Computed values

crystal; space group; functional; mh* in the heaviest direction [m_0]; hole density-of-states effective mass [m_0]; valence band effective density of states Nv at 300 K [per cm³]
VCoGe; Pnma; HSE06; 1.9; 3.0; 1.3e+20